## ZnRh5Ca2As2 [P4/mbm]
r2SCAN results
absorption of a small sphere in water (400 to 700 nm): 19 μm²/μm³
absorption of a small sphere in water (700 to 1350 nm): 5.1 μm²/μm³

## BaSrAuGa [Amm2]
r2SCAN results
colour CIELAB (L*): 73
colour CIELAB (a*): 2
colour CIELAB (b*): 6
colour CIELAB (C*): 6

## tetragonal WO3(001) on a cubic LaAlO3(100) substrate
r²SCAN+rVV10 with HSE06 band edges results
valence offset (film less substrate): -0.60 eV
conduction offset (film less substrate): -3.80 eV

## SnBiAgS3 [P2_1/m], valence-band holes
r²SCAN + SOC results
remark: The undoped crystal's own electrons and holes change the coefficient by 10 μV/K or more up to 10¹⁸ per cm³ at 900 K, and the second set's often at heavier doping and lower temperature too. Those values hang on the gap, and on giving electrons and holes the same relaxation time. r2SCAN usually makes a gap too narrow. HSE06 gives these bands a gap of 1.23 eV
highest power factor over relaxation time (300 K): 8.5 ×10¹⁰ W/(m K² s)
highest power factor over relaxation time (600 K): 21 ×10¹⁰ W/(m K² s)
highest power factor over relaxation time (900 K): 31 ×10¹⁰ W/(m K² s)

## RbZn4As3 [R-3m]
r2SCAN results
formation energy: -0.4 eV/atom

## AgY2Si2 [C2/m]
r2SCAN results
formation energy: -0.7 eV/atom

## TiNiAu [I4mm]
r2SCAN results
resistivity times mean free path along worst axis: 24.6 ×10⁻¹⁶ Ω m²

## InNH3F3 [Aem2]
r²SCAN+rVV10 results
electron mass within layers: 0.54 m_e
electron density of states mass: 0.53 m_e
effective density of conduction states at 300 K: 9.7e+18 per cm³
distance to the next conduction band: 3.95 eV
hole mass: 6.2 m_e
hole mass within layers: 4.6 m_e